compound & symmetry & functional & remark & energy of mixing ΔE$_{mix}$ (reference states: ScFe and ScRu, both in space group Pm$\bar{3}$m) [meV per atom] \\
\hline
Sc$_{2}$FeRu & P4/mmm, no. 123 & DFT-PBEsol & doubtful: the cell and its end members may not have kept one structure & -0.003 \\